[DFT-r2SCAN] ThMo2Si2C (P4/mmm): magnetic moment per formula unit = 0.00 μB
[PBE0] Zr(TeO₃)₂ (Pa-3): total magnetic moment = 0.00 μB per formula unit
[DFT-r2SCAN] CsScS₂ (P3₁21): net moment = 0.00 μB/formula unit
[r2SCAN+U] KFe₂F₆ (P4/nmm): total magnetic moment per formula unit = 1.00 μB
[DFT-PBEsol] CoNi (C2/m): net magnetic moment = 2.34 μB/formula unit
[DFT-HSE06] Ba2TiMnSe6 (P-3m1) (remark: not the ground state): magnetic moment = 3.01 μB/formula unit
[DFT-r2SCAN] ThFe₄Ni₈ (I4/mmm): total spin moment = 15.19 μB per formula unit
[DFT-PBE] C40 NbSi₂ (P6₂22): magnetic moment = 0.00 μB per formula unit
[optB86b-vdW] 2H-NbSe₂ (P6₃/mmc): M_tot = 0.00 μB per formula unit
[DFT-r2SCAN] LiNi₄Zn₈ (I4/mmm): net magnetic moment = 0.00 μB/formula unit
[DFT-r2SCAN] Sr₃AlWN₅ (C2/m): magnetic moment = 0.00 μB/formula unit
[DFT-r2SCAN] Sr₃SnOSe₄ (Cmc2₁): net moment per formula unit = 0.00 μB
[DFT-r2SCAN] LaRu₄P₁₂ (Im-3): net magnetic moment = 0.00 μB per formula unit
[DFT-r2SCAN] CoSi₆₄ (R-3m): magnetic moment = 1.00 μB/formula unit
[DFT-HSE06] Ba₂Zn₂ClF₇ (P2₁/m): total magnetization per formula unit = 0.00 μ_B
[r2SCAN+rVV10] CuPt₃O₈ (R-3m): total magnetic moment per formula unit = 0.00 μB
[DFT-r2SCAN] Sc2S3 (P-1): net magnetic moment = 0.00 μB/formula unit
[DFT-r2SCAN] AlTa7N8 (Fm-3m): magnetic moment = 0.00 μB/formula unit
[HSE06+D3(BJ)] VSn₃Se₈ (P-3m1) (remark: another spin order may be lower): total magnetic moment per formula unit = 1.81 μB
[r2SCAN+rVV10] In4Te2S (P21212): total magnetization per formula unit = 0.00 μ_B
[r2SCAN+D4] Mo4S35 (P-1): total magnetic moment per formula unit = 0.00 μB
[DFT-PBEsol] Sc₂Sn₅ (Pmmn): total magnetic moment per formula unit = 0.00 μB
[DFT-PBEsol] BaRh₂B₂ (I4/mmm): M_tot = 0.00 μB per formula unit
[DFT-r2SCAN] NiCu₆Sn (P2₁/m): net moment = 0.00 μB/formula unit